Computed values

1. Ag₃Sn (100)/zinc-blende BN (110) stack: r2SCAN+rVV10 (remark: this method failed a lab check: work of separation) work per unit area to separate the interface into two free surfaces 0.45 J/m²
2. Fd-3m Ge(100) on Imma MgB7(010): r2SCAN+rVV10 work per unit area to separate the interface into two free surfaces 2.15 J/m², shortest film–substrate distance 2.09 Å, interfacial dipole energy 0.95 eV
3. P4/mbm YB4(001) on I4/mcm W5Si3(100): r2SCAN+rVV10 work per unit area to separate the interface into two free surfaces 3.31 J/m², shortest film–substrate distance 2.09 Å, contact potential difference Φ(YB₄) − Φ(W₅Si₃) 0.04 eV
4. Pm-3m LaZn(111) on P63/mmc Ru(0001): r2SCAN+rVV10 work per unit area to separate the interface into two free surfaces 3.55 J/m², shortest film–substrate distance 2.56 Å, contact potential difference Φ(LaZn) − Φ(Ru) -1.76 eV
5. GdSb (100)/PbS (100) stack: r2SCAN+rVV10 (remark: this method failed a lab check: work of separation) work per unit area to separate the interface into two free surfaces 1.16 J/m²
6. AlSb (110)/Si₂CN₄ (100) stack: r2SCAN+rVV10 work per unit area to separate the interface into two free surfaces 0.97 J/m², shortest film–substrate distance 1.85 Å, interfacial dipole energy -1.02 eV
7. YF₃ (010)/Sb₂S₃ (100) stack: r2SCAN+rVV10 work per unit area to separate the interface into two free surfaces 0.289 J/m², shortest film–substrate distance 2.66 Å, interfacial dipole energy 0.487 eV
8. Im-3m Nb(110) on Fm-3m Na2O(111): r2SCAN+rVV10 (remark: this method failed a lab check: work of separation) work per unit area to separate the interface into two free surfaces 0.486 J/m²